DFT results

Calculations on Y₂Cu₂Sn (P4/mbm) with MS2 yield a net magnetisation of 0.00 μB per formula unit.
With HSE06, we obtain for stannite Cu2ZnSiS4 (I-42m) a net magnetic moment of 0.00 μB per formula unit.
With PBE, we obtain for WIrSi (Pnma) a total magnetic moment per formula unit of 0.00 μB.
With r2SCAN, we obtain for BaSm₂O₄ (Pnma) (remark: 4f moments left out) a total magnetic moment of 0.00 μB/formula unit.
Calculations on Mg₃PCl₃ (Pm-3m) with r²SCAN+rVV10 yield a net magnetic moment of 0.00 μB per formula unit.
With r2SCAN, we obtain for MgCdSe₂ (P-4m2) a magnetic moment of 0.00 μB/formula unit.
With r2SCAN, we obtain for Y4Sn2Sb (I-42d) a total spin moment of 1.00 μB/formula unit.
With r2SCAN, we obtain for Zr₂MoSi₂ (P4/mbm) a net magnetic moment of 0.00 μB/formula unit.
Calculations on KEuAu2Al2 (Cm) with PBE (remark: another spin order may be lower) yield a total spin moment per formula unit of 6.99 μB.
Calculations on EuPt₂Si₂ (P4/nmm) with r2SCAN yield a net moment per formula unit of 0.00 μB.
With r2SCAN, we obtain for La₃Ni₂IrAl₃ (P-62m) a net magnetisation of 0.00 μB per formula unit.
With r2SCAN, we obtain for Tb₃ScS₆ (R3) (remark: 4f moments left out) a net moment of 0.00 μB/formula unit.
With M08-HX, we obtain for Cs₂KMoBrF₅ (I4mm) (remark: another spin order may be lower) a magnetic moment of 3.0 μB per formula unit.
With MS0, we obtain for LiTi₂C (R-3m) (remark: another spin order may be lower) a magnetic moment of 0.73 μB per formula unit.
Calculations on As₃POS₅ (P1) with r²SCAN+D4 yield a total spin moment of 0.00 μB per formula unit.
Calculations on Gd₂Rh₆BC (Fm-3m) with LDA+U (remark: another spin order may be lower) yield a net magnetic moment of 13.88 μB per formula unit.
With PBE, we obtain for MnGa (P2₁3) (remark: another spin order may be lower) a net magnetic moment of 2.74 μB per formula unit.
Calculations on Cu2ZnMnS4 (I-42m) with r2SCAN yield a total spin moment of 3.00 μB per formula unit.
Calculations on NaSiO (P-3m1) with r2SCAN yield a net moment of 0.00 μB/formula unit.
Calculations on ilmenite cadmium metastannate (R-3) with HSE06 yield a magnetic moment of 0.00 μB/formula unit.
Calculations on Ni2In-type MnPtGa with PBEsol yield a total spin moment of 3.44 μB per formula unit.
Calculations on Nb₂Co₄P₃ (P-62m) with r2SCAN yield a magnetic moment of 2.50 μB per formula unit.
With vdW-DF-C09, we obtain for CoPt₄Cu₅ (P-1) a magnetic moment of 2.6 μB/formula unit.
With r²SCAN+rVV10, we obtain for Ac₂TlSb₄ (P-4m2) a magnetic moment of 0.00 μB/formula unit.
Calculations on rhombohedral BiFeO3 (R3c) with r²SCANh yield a magnetic moment of 0.00 μB/formula unit.
Calculations on Sr₂Fe₂BiAsN (Cm) with HSE06 yield a magnetic moment per formula unit of 0.16 μB.
Calculations on Hf₃Co₈Cu (R3m) with r2SCAN yield a total magnetic moment of 9.80 μB/formula unit.
Calculations on HfPd₁₂Sn₃ (P4/mmm) with r2SCAN yield a total spin moment per formula unit of 0.00 μB.
With LDA, we obtain for KV₂S₂O (P4/mmm) a total magnetic moment per formula unit of 0.00 μB.
Calculations on Y₂Mn₂ReNiSi₄ (I-4) with HSE06 (remark: another spin order may be lower) yield a total spin moment of 7.59 μB/formula unit.
Calculations on MgPd₂Ga (Fm-3m) with r2SCAN yield a net magnetisation of 0.00 μB per formula unit.
With r2SCAN, we obtain for MgCrPd₁₄ (P4/mmm) a magnetic moment of 2.18 μB per formula unit.